DFT results

Crystal & Space group & Case & Functional & Remark & (+/0) thermodynamic transition level above the valence band edge [eV] & (+/0) thermodynamic transition level below the conduction band edge [eV] & (0/-) thermodynamic transition level above the valence band edge [eV] & (0/-) thermodynamic transition level below the conduction band edge [eV] \\
\hline
BaHfF₆ & Cmme & vacancy on the F sublattice (VF), crystallographic site 16o, (x, y, z) = (0.19, 0.13, 0.75) & r2SCAN with HSE06 band edges & further charges may be stable & 8.13 & 1.40 & 8.42 & 1.11 \\